DFT results

r²SCAN+rVV10 run on Hf2VSe6 [C2/m] finished: local magnetic moment on V = 1.39 Bohr magnetons
DFT-r2SCAN run on Lu [P63/mmc] finished: G = 36.5 GPa, modulus of elasticity = 87.5 GPa, Poisson's ratio = 0.20, density = 9.92 g/cc, hydrostatic bulk modulus = 48.4 GPa, universal anisotropy = 0.07 [lab value: shear modulus = 27.1 GPa (hcp, 300 K), Young's modulus = 68.4 GPa (hcp), Poisson's ratio = 0.261 (hcp), density = 9.85 g/cm³ (at STP), bulk modulus = 48 GPa (polycrystal, 298 K)]
DFT-r2SCAN run on Sr₂ZnN₂ [I4/mmm], at 300 K finished: third- to second-order force ratio F3/F2 in percent at classical thermal displacements = 19, percentage of the inverse lifetime of heat-carrying phonons due to four-phonon collisions = 7, percentage of κ_lat carried by phonon coherences = 3
DFT-r2SCAN run on Y₄Ni₃Au [Pmm2] finished: unscreened Drude plasma energy = 3.99 eV, smallest eigenvalue of the unscreened plasma frequency tensor = 2.47 eV, lowest plasmon energy ħω_pl = 12.39 eV, plasmonic FOM (−Re ε/Im ε) at 633 nm = 0.19, absorptance averaged over the solar spectrum in the opaque limit = 39 %, visible light transmittance of a 10 nm film = 27 %
DFT-PBEsol run on Ga₅N₂As₃ [R3m] finished: formation enthalpy = -0.12 eV/atom
DFT-r2SCAN run on Zr₃PdAl₃Si₂ [P6̄2m] finished: electron occupation of the 3p subshell per silicon atom = 3.0, centre of gravity of the occupied Si 3p states with respect to the Fermi energy = -3.71 eV
DFT-PBEsol run on chalcopyrite zinc silicon arsenide finished: minimum optical phonon frequency ω_min at the Γ point (imaginary modes negative) = 71.01 cm⁻¹
r²SCAN+D4 run on BeCd4S5 [I-4] finished: formation enthalpy = -0.93 eV/atom